According to r2SCAN+rVV10, CuNiVO4 in Cmcm has a cell volume of 293.7 Å³, a number of formula units Z of 4 and a volume per atom of 10.49 Å³.
At the r2SCAN+rVV10 level, LiLu2Te3 in Immm shows a cell volume of 323.9 Å³ and a number of formula units Z of 2.
According to r2SCAN meta-GGA, B5C2N5 in P2/c has a cell volume of 678.2 Å³, a number of formula units Z of 6 and a volume per atom of 9.420 Å³.
According to r2SCAN meta-GGA, K2SrBe2F8 in R-3m has a cell volume (hexagonal axes, Z = 3) of 510.1 Å³.
According to r2SCAN meta-GGA, ordered Zr2.5Ti0.5N in Pmma has a cell volume (16 atoms) of 278.4 Å³ and a volume per atom of 17.40 Å³.
According to r2SCAN+rVV10, SrSm2Se4 in I-42d has a cell volume (Z = 4) of 710.6 Å³.
According to r2SCAN+rVV10, Ag2CuAl6 in Immm has a cell volume of 313.1 Å³, a number of atoms in the cell of 18 and a volume per atom of 17.39 Å³.
At the r2SCAN meta-GGA level, LiPd2Al in Fm-3m shows a cell volume (16 atoms) of 214.2 Å³.
At the r2SCAN+D4 level, Ag7BiC32N24 in Cm shows a cell volume of 1952 Å³ and a number of formula units Z of 2.
According to r2SCAN+SOC, Nb2IrAl3 in P63/mmc has a cell volume of 185.3 Å³, a number of formula units Z of 2 and a volume per atom of 15.44 Å³.
According to r2SCAN+rVV10, BaAu2GeSe4 in I222 has a cell volume of 440.2 Å³ and a number of formula units Z of 2.
According to r2SCAN meta-GGA, Pb7O4(BO3)Br3 in C2/c has a cell volume of 3142 Å³ and a number of formula units Z of 8.
At the r2SCAN meta-GGA level, Pd4Cu3In in P4/mmm shows a cell volume (8 atoms) of 113.6 Å³.
According to r2SCAN meta-GGA, Cd8Zr3TiO16 in P2 has a cell volume of 393.8 Å³ and a number of formula units Z of 1.
According to WC, TiMo2NbSi4 in Pmm2 has a cell volume (8 atoms) of 118.5 Å³.
According to r2SCAN meta-GGA, RbAc6P5Te2 in R-3m has a cell volume (hexagonal axes) of 1447 Å³, a number of atoms in the cell of 42 and a volume per atom of 34.46 Å³.